First-principles data

[harmonic phonons (r²SCAN+U, with PBEsol+U's Born charges)] NiSn(BO3)2 (R-3), element: Sn: r2SCAN+U rms vibrational amplitude of Sn per Cartesian direction at 0 K = 0.0296 Å, r2SCAN+U rms vibrational amplitude of Sn per Cartesian direction at 298 K = 0.055 Å
[DFT-r2SCAN] monoclinic K2Li2IrO4 (#12): effective density of states for holes at T = 300 K = 1.8e+20 cm⁻³, E(VB) − E(VB−1) in the spin channel of the valence-band maximum = 0.45 eV, energy offset to the valence-band maximum of the other spin channel = 0.15 eV
[a learned potential, on slabs that it relaxed and DFT didn't] α-sodium metavanadate: ⟨γ⟩_Wulff (MLIP-relaxed slabs, not DFT-relaxed) = 0.45 J/m^2, percentage area of the dominant form in the equilibrium habit, from slabs optimised with a machine-learned interatomic potential and not DFT = 53 %, equilibrium morphology flatness from MLFF-optimised slabs without DFT re-optimisation = 1.01, equilibrium crystal shape (ECS) elongation from MLFF-relaxed slabs without DFT relaxation = 1.5, ECS sphericity from MLFF-relaxed slabs without DFT relaxation = 0.88
[DFT-r2SCAN] Sm7VO4Se8 (Pbam): mean-field transition temperature TMF without 4f moments = 18 K, θCW without 4f moments = 18 K, bandwidth of the spin-wave dispersion = 9.5 meV, quadratic spin-wave dispersion coefficient = 2.0 meV Å², exchange stiffness constant Aex = 0.00 pJ/m
[r²SCAN+rVV10 shifted to the HSE06 gap] monoclinic C4H10CdN6OS2 (#13): photon energy hν at the 1 per micron onset of direct absorption = 5.05 eV, calculated absorption onset relative to the band gap = 0.17 eV, photon energy hν at the 10 per micron onset of direct absorption = 5.18 eV, α at 589 nm (direct transitions only) = 0.00 per μm, limiting efficiency of a 0.5-micrometre-thick solar cell based on the direct absorption spectrum = 0.0 %
[r²SCAN+rVV10] dhcp lanthanum, (10-11) slab: work function Φ = 3.12 eV [experiment: La (P63/mmc): work function = 3.3 eV (value at 0 K)]
[HISS] tetragonal HfRuIrSi2 (#119) (remark: without LO-TO splitting): highest-frequency Γ mode without LO–TO splitting = 571 1/cm
[DFT-r2SCAN] orthorhombic La2Ag2Sn3 (#63): average Bader charge of La = 1.44 e, average Bader charge of Ag = -0.41 e, average Bader charge of Sn = -0.69 e
[r²SCAN+rVV10] film of orthorhombic MoO3(100) on cubic NaCl(110): ideal work of separation = 0.259 J/m^2, shortest interatomic distance across the interface = 2.66 Å, interface dipole potential step ΔV = -0.00189 eV
[DFT-r2SCAN] triclinic SrAsO3 (#1): electronic dielectric constant = 2.99, ionic contribution to the dielectric constant = 5.42, index of refraction = 1.73, optical anisotropy Δn = 0.052, below-gap reflectance = 0.071, electronic polarisability = 8.00 Å³ per formula unit
[DFT-HSE06] monoclinic Nb4Co5Ir3 (#10) (remark: doubtful: the cell and its end members may not have kept one structure): excess enthalpy over a mechanical mixture of Fd-3m NbCo2 and Fd-3m NbIr2 = -454.1 meV/atom
[r²SCAN+rVV10] rhombohedral Ca3Y3MgTe8 (#166): T_vis of a 10 nm film = 81 %, spectral width of the hyperbolic regime = 0.00 eV, mean ε2 over 800–2500 nm (interband only, no Drude term) = 0.36
[r²SCAN+rVV10] triclinic C13H13BrO4S (#2): average Bader charge of C = 0.20 e, average Bader charge of H = 0.08 e, average Bader charge of O = -1.22 e, average Bader charge of S = 1.37 e, average Bader charge of Br = -0.10 e
[r²SCAN with HSE06 band edges] ZnBe3Se4 (P-43m), Se vacancy, in the growth that favours it most (remark: further charges may be stable): defect formation energy at the valence band maximum (q = +2) = -0.32 eV, defect formation energy at the valence band maximum (q = +1) = 1.27 eV, defect formation energy at the valence band maximum (q = 0) = 2.55 eV, defect formation energy at the valence band maximum (q = -1) = 5.37 eV, defect formation energy at the valence band maximum (q = -2) = 8.56 eV, defect formation energy at the valence band maximum (q = -3) = 12.39 eV
[r²SCAN+rVV10] Im-3m W(110) on Pnma MoO3(100) (remark: this method failed a lab check: work of separation): ideal work of separation = 2.55 J/m^2
[DFT-HSE06] Heusler TiNi2Al: calculated E_gap = 0.00 eV [experiment: band gap = 0 eV (Heusler, a metal, no gap)]
[PET-MAD-S 1.6 (machine-learned potential)] TaTiSi (P4/mbm), 1 + 1 superlattice: shear modulus (VRH average) = 97.84 GPa, Young's modulus E in the Hill approximation = 242.8 GPa, polycrystalline Poisson's ratio ν (Hill average) = 0.240, vL (polycrystal) = 5.625 km/s, transverse sound velocity vt of the polycrystalline aggregate = 3.288 km/s, elastic Debye temperature θD = 433.4 K
[r²SCAN shifted to the HSE06 gap] tetragonal Li2BaBe4O6 (#130): long-wavelength limit of the optical refractive index n∞ = 1.74, electronic dielectric constant = 3.03, n at 589 nm = 1.76, zero-frequency electronic birefringence Δn(0) = 0.011, refractive-index anisotropy at 589 nm = 0.011, Abbe's number = 68
[DFT-r2SCAN] monoclinic La2PdZn (#11): calculated E_gap = 0.00 eV
[r²SCAN+rVV10] amorphous B70H30 (2.133 g/cm3) (remark: a learned potential made the glass; the glass is under strong stress; the alloy has partly unmixed): 300 K min. thermal conductivity (Cahill-Pohl) = 2.0 W/(m K), high-temperature limit of the Cahill-Pohl minimum thermal conductivity = 4.3 W/(m K), compressional wave velocity = 12.0 km/s, shear wave speed = 6.97 km/s
[perturbation theory (r²SCAN)] rhombohedral Ru2SeS3 (#148), temperature: 600, bands: hse06, carriers: electrons, doping: 19: electronic dielectric constant supplied to AMSET = 15.0
[r²SCAN with HSE06 band edges] BaY2Si2O7F2 (P-1), F vacancy, site 2i at 0.35 0.48 0.07 (remark: further charges may be stable): PL FWHM (300 K, hole capture, initial charge 0) = 0.77 eV
[DFT-r2SCAN] orthorhombic Y3PS2 (#71): elastic modulus c44 = 42.4 GPa, elastic modulus c55 = 96.2 GPa, elastic modulus c66 = 43.3 GPa
[DFT-r2SCAN] trirutile Ta2VO6: A({001})/A_total from the Wulff construction = 3.4 %